{"compound": "intermetallic Sc4Rh2Pd", "space_group": "R-3m", "method": "r2SCAN", "mean atoms-in-molecules (AIM) basin volume for Sc [Å3]": 11.8, "mean atoms-in-molecules (AIM) basin volume for Rh [Å3]": 31.1, "mean atoms-in-molecules (AIM) basin volume for Pd [Å3]": 22.7}
{"compound": "magnesium platinum boride Mg8Pt4B", "space_group": "Fd-3m", "method": "r2SCAN", "mean atoms-in-molecules (AIM) basin volume for Mg [Å3]": 6.9, "mean atoms-in-molecules (AIM) basin volume for Pt [Å3]": 41.7, "mean atoms-in-molecules (AIM) basin volume for B [Å3]": 7.6}
{"compound": "intermetallic Rb3CdSn4", "space_group": "Pmmn", "method": "r2SCAN", "mean atoms-in-molecules (AIM) basin volume for Rb [Å3]": 33.5, "mean atoms-in-molecules (AIM) basin volume for Cd [Å3]": 31.9, "mean atoms-in-molecules (AIM) basin volume for Sn [Å3]": 47.8}
{"compound": "C8H11ClCoN3O5P", "space_group": "C2/m", "method": "r²SCAN+rVV10", "mean atoms-in-molecules (AIM) basin volume for Co [Å3]": 9.3, "mean atoms-in-molecules (AIM) basin volume for C [Å3]": 10.8, "mean atoms-in-molecules (AIM) basin volume for P [Å3]": 3.4, "mean atoms-in-molecules (AIM) basin volume for O [Å3]": 18.2, "mean atoms-in-molecules (AIM) basin volume for N [Å3]": 10.9, "mean atoms-in-molecules (AIM) basin volume for H [Å3]": 4.2}
{"compound": "Ba4SbAsO", "space_group": "I4mm", "method": "r²SCAN+rVV10", "mean atoms-in-molecules (AIM) basin volume for Ba [Å3]": 29.4, "mean atoms-in-molecules (AIM) basin volume for Sb [Å3]": 58.6, "mean atoms-in-molecules (AIM) basin volume for As [Å3]": 48.8, "mean atoms-in-molecules (AIM) basin volume for O [Å3]": 16.5}
{"compound": "Sn3GeS6", "space_group": "P21/m", "method": "r²SCAN+rVV10", "mean atoms-in-molecules (AIM) basin volume for Sn [Å3]": 18.0, "mean atoms-in-molecules (AIM) basin volume for Ge [Å3]": 20.6, "mean atoms-in-molecules (AIM) basin volume for S [Å3]": 27.1}
{"compound": "intermetallic La3Ag3In8", "space_group": "Immm", "method": "r2SCAN", "mean atoms-in-molecules (AIM) basin volume for La [Å3]": 24.9, "mean atoms-in-molecules (AIM) basin volume for Ag [Å3]": 21.6, "mean atoms-in-molecules (AIM) basin volume for In [Å3]": 26.4}
{"compound": "K3Tl2S4", "space_group": "C2/c", "method": "r²SCAN+rVV10", "mean atoms-in-molecules (AIM) basin volume for K [Å3]": 22.5, "mean atoms-in-molecules (AIM) basin volume for Tl [Å3]": 26.7, "mean atoms-in-molecules (AIM) basin volume for S [Å3]": 37.8}
{"compound": "intermetallic Ba4Cu3Al", "space_group": "Pmm2", "method": "r2SCAN", "mean atoms-in-molecules (AIM) basin volume for Ba [Å3]": 34.2, "mean atoms-in-molecules (AIM) basin volume for Cu [Å3]": 31.6, "mean atoms-in-molecules (AIM) basin volume for Al [Å3]": 32.8}
{"compound": "Ta4CuP", "space_group": "P4/mcc", "method": "r2SCAN", "mean atoms-in-molecules (AIM) basin volume for Ta [Å3]": 15.9, "mean atoms-in-molecules (AIM) basin volume for Cu [Å3]": 14.2, "mean atoms-in-molecules (AIM) basin volume for P [Å3]": 15.7}
{"compound": "strontium manganese arsenide Sr2MnAs2", "space_group": "Ibam", "method": "r²SCAN+rVV10", "mean atoms-in-molecules (AIM) basin volume for Sr [Å3]": 20.6, "mean atoms-in-molecules (AIM) basin volume for Mn [Å3]": 14.1, "mean atoms-in-molecules (AIM) basin volume for As [Å3]": 39.6}
{"compound": "HgAlCl5", "space_group": "P-1", "method": "r²SCAN+rVV10", "mean atoms-in-molecules (AIM) basin volume for Hg [Å3]": 21.4, "mean atoms-in-molecules (AIM) basin volume for Al [Å3]": 4.6, "mean atoms-in-molecules (AIM) basin volume for Cl [Å3]": 32.9}
{"compound": "nickel zinc aluminum boride Ni5Zn2AlB2", "space_group": "P4/mbm", "method": "r2SCAN", "mean atoms-in-molecules (AIM) basin volume for Ni [Å3]": 12.3, "mean atoms-in-molecules (AIM) basin volume for Zn [Å3]": 10.9, "mean atoms-in-molecules (AIM) basin volume for Al [Å3]": 6.2, "mean atoms-in-molecules (AIM) basin volume for B [Å3]": 7.3}
{"compound": "intermetallic Mo2Rh9Pd", "space_group": "P4/mmm", "method": "r2SCAN", "mean atoms-in-molecules (AIM) basin volume for Mo [Å3]": 12.3, "mean atoms-in-molecules (AIM) basin volume for Rh [Å3]": 14.4, "mean atoms-in-molecules (AIM) basin volume for Pd [Å3]": 14.5}
{"compound": "intermetallic Mg4IrSn", "space_group": "P-1", "method": "r2SCAN", "mean atoms-in-molecules (AIM) basin volume for Mg [Å3]": 8.3, "mean atoms-in-molecules (AIM) basin volume for Ir [Å3]": 41.2, "mean atoms-in-molecules (AIM) basin volume for Sn [Å3]": 57.2}
{"compound": "K2WO9P2", "space_group": "C2/c", "method": "r2SCAN", "mean atoms-in-molecules (AIM) basin volume for K [Å3]": 20.5, "mean atoms-in-molecules (AIM) basin volume for W [Å3]": 9.2, "mean atoms-in-molecules (AIM) basin volume for P [Å3]": 2.8, "mean atoms-in-molecules (AIM) basin volume for O [Å3]": 17.1}
{"compound": "palladium gallium selenide Pd5GaSe", "space_group": "P4/mmm", "method": "r2SCAN", "mean atoms-in-molecules (AIM) basin volume for Pd [Å3]": 16.4, "mean atoms-in-molecules (AIM) basin volume for Ga [Å3]": 12.0, "mean atoms-in-molecules (AIM) basin volume for Se [Å3]": 17.0}
{"compound": "SbP4O12", "space_group": "P21", "method": "r2SCAN", "mean atoms-in-molecules (AIM) basin volume for Sb [Å3]": 13.3, "mean atoms-in-molecules (AIM) basin volume for P [Å3]": 2.9, "mean atoms-in-molecules (AIM) basin volume for O [Å3]": 16.8}
{"compound": "parsonsite (Pb2UO10P2)", "method": "r2SCAN", "mean atoms-in-molecules (AIM) basin volume for Pb [Å3]": 23.5, "mean atoms-in-molecules (AIM) basin volume for U [Å3]": 14.5, "mean atoms-in-molecules (AIM) basin volume for P [Å3]": 2.8, "mean atoms-in-molecules (AIM) basin volume for O [Å3]": 15.7}
{"compound": "HfZrIr2As2", "space_group": "Pm", "method": "r2SCAN", "mean atoms-in-molecules (AIM) basin volume for Hf [Å3]": 13.7, "mean atoms-in-molecules (AIM) basin volume for Zr [Å3]": 13.8, "mean atoms-in-molecules (AIM) basin volume for Ir [Å3]": 22.8, "mean atoms-in-molecules (AIM) basin volume for As [Å3]": 20.5}
{"compound": "intermetallic Rh4Ir5", "space_group": "Immm", "method": "r2SCAN", "mean atoms-in-molecules (AIM) basin volume for Rh [Å3]": 13.4, "mean atoms-in-molecules (AIM) basin volume for Ir [Å3]": 14.5}
{"compound": "C16H16CuN2O5", "space_group": "P-1", "method": "r²SCAN+rVV10", "mean atoms-in-molecules (AIM) basin volume for N [Å3]": 12.7, "mean atoms-in-molecules (AIM) basin volume for H [Å3]": 5.7, "mean atoms-in-molecules (AIM) basin volume for Cu [Å3]": 10.3, "mean atoms-in-molecules (AIM) basin volume for C [Å3]": 9.6, "mean atoms-in-molecules (AIM) basin volume for O [Å3]": 16.9}
{"compound": "C12H16Cu2N8", "space_group": "Fdd2", "method": "r²SCAN+rVV10", "mean atoms-in-molecules (AIM) basin volume for Cu [Å3]": 14.3, "mean atoms-in-molecules (AIM) basin volume for C [Å3]": 9.4, "mean atoms-in-molecules (AIM) basin volume for N [Å3]": 14.0, "mean atoms-in-molecules (AIM) basin volume for H [Å3]": 6.3}
{"compound": "intermetallic Zr2TiV", "space_group": "Fm-3m", "method": "r2SCAN", "mean atoms-in-molecules (AIM) basin volume for Zr [Å3]": 20.2, "mean atoms-in-molecules (AIM) basin volume for Ti [Å3]": 17.4, "mean atoms-in-molecules (AIM) basin volume for V [Å3]": 22.6}
{"compound": "sodium cobalt fluoride Na2CoF4", "space_group": "Pbam", "method": "r²SCAN+U", "mean atoms-in-molecules (AIM) basin volume for Na [Å3]": 8.0, "mean atoms-in-molecules (AIM) basin volume for Co [Å3]": 9.4, "mean atoms-in-molecules (AIM) basin volume for F [Å3]": 14.6}
{"compound": "intermetallic CaGaAl", "space_group": "C2/m", "method": "r2SCAN", "mean atoms-in-molecules (AIM) basin volume for Ca [Å3]": 14.7, "mean atoms-in-molecules (AIM) basin volume for Ga [Å3]": 29.9, "mean atoms-in-molecules (AIM) basin volume for Al [Å3]": 20.3}
{"compound": "C10H16N2S2", "space_group": "C2/c", "method": "r²SCAN+rVV10", "mean atoms-in-molecules (AIM) basin volume for C [Å3]": 8.2, "mean atoms-in-molecules (AIM) basin volume for H [Å3]": 6.1, "mean atoms-in-molecules (AIM) basin volume for N [Å3]": 10.8, "mean atoms-in-molecules (AIM) basin volume for S [Å3]": 31.3}
{"compound": "rubidium silver protactinium bromide Rb2Ag3PaBr12", "space_group": "R-3m", "method": "r²SCAN+rVV10", "mean atoms-in-molecules (AIM) basin volume for Rb [Å3]": 31.4, "mean atoms-in-molecules (AIM) basin volume for Ag [Å3]": 19.2, "mean atoms-in-molecules (AIM) basin volume for Pa [Å3]": 18.9, "mean atoms-in-molecules (AIM) basin volume for Br [Å3]": 38.7}
{"compound": "FeAcTeO6", "space_group": "P-31c", "method": "r²SCAN+U", "mean atoms-in-molecules (AIM) basin volume for Fe [Å3]": 7.7, "mean atoms-in-molecules (AIM) basin volume for Ac [Å3]": 22.7, "mean atoms-in-molecules (AIM) basin volume for Te [Å3]": 8.5, "mean atoms-in-molecules (AIM) basin volume for O [Å3]": 14.9}
{"compound": "Li2BaMgP2O8", "space_group": "P-3", "method": "r2SCAN", "mean atoms-in-molecules (AIM) basin volume for Li [Å3]": 3.1, "mean atoms-in-molecules (AIM) basin volume for Ba [Å3]": 21.3, "mean atoms-in-molecules (AIM) basin volume for Mg [Å3]": 4.8, "mean atoms-in-molecules (AIM) basin volume for P [Å3]": 2.8, "mean atoms-in-molecules (AIM) basin volume for O [Å3]": 14.7}
{"compound": "nickel aluminum carbide Ni12Al4C", "space_group": "P4/mmm", "method": "r2SCAN", "mean atoms-in-molecules (AIM) basin volume for Ni [Å3]": 12.8, "mean atoms-in-molecules (AIM) basin volume for Al [Å3]": 5.7, "mean atoms-in-molecules (AIM) basin volume for C [Å3]": 7.2}
{"compound": "RhAu2Ga8", "space_group": "C2/m", "method": "r2SCAN", "mean atoms-in-molecules (AIM) basin volume for Rh [Å3]": 19.5, "mean atoms-in-molecules (AIM) basin volume for Au [Å3]": 23.1, "mean atoms-in-molecules (AIM) basin volume for Ga [Å3]": 15.9}